DFT results

## NbYS4 (No. 13)
vdW-DF2 results
theoretical bandgap: 0.75 eV